Computed values

Formula & Space group & Functional & Result \\
\hline
Au5 Cu3 & P4/mmm & PET-OMAD-S (machine-learned potential) & unit cell volume (Z = 1) 119.1 Å³ \\
Cr & Pm-3n & MS-PBEl & unit cell volume (8 atoms) 90.38 Å³; volume per atom 11.30 Å³ \\
Au3 Zn2 & I4/mmm & r2SCAN & unit cell volume (Z = 2) 160.1 Å³ \\
Nb1 Ru1 Ta1 & I4mm & PET-MAD-S 1.6 (machine-learned potential) & unit cell volume (6 atoms) 99.26 Å³ \\
Co2 Ni1 Pt1 & I4/mmm & EAM (force field) & unit cell volume 93.93 Å³; number of atoms in the cell 8 \\
Ba2Co2Al2F3 & P4/nmm & r2SCAN & unit cell volume 331.4 Å³; number of formula units Z 2 \\
Er2NiIn2Sn4 & Cmmm & r²SCAN+rVV10 & unit cell volume (Z = 2) 418.0 Å³; volume per atom 23.22 Å³ \\
C1 Co2 O1 Sr1 & Fmmm & PBE & unit cell volume (40 atoms) 633.3 Å³ \\